Computed values

crystal; space group; functional; remark; result
ordered In0.75Ga0.25Se0.5S0.5; #160; PET-OMat-S+D3(BJ) (machine-learned potential); -; "volume of the unit cell (hexagonal axes, 24 atoms) 633.7 Å³; volume per atom 26.41 Å³"
ordered Hg0.5Zn0.5S0.5Se0.5; #25; DFT-LDA; -; "volume of the unit cell 92.34 Å³; number of atoms in the cell 4"
TiMo2PtS8; #156; GFN1-xTB (tight binding); doubtful: it relaxed to a cell whose proportions differ from the given one's by over 8%; volume of the unit cell (Z = 1) 208.1 Å³
Gd2AlGe6; C2/m; r²SCAN; -; "volume of the unit cell 736.2 Å³; number of formula units Z 4"
NaPdPb; #69; r²SCAN; -; "volume of the unit cell 535.7 Å³; number of formula units Z 8"
CuBe7Zn4; R-3m; r²SCAN; -; volume of the unit cell (hexagonal axes, Z = 3) 364.0 Å³
TiBr2; P-3m1; revPBE; -; volume of the unit cell (Z = 1) 108.3 Å³
Rh5NiAl6; #71; PET-OMat-S (machine-learned potential); -; "volume of the unit cell 319.6 Å³; number of atoms in the cell 24"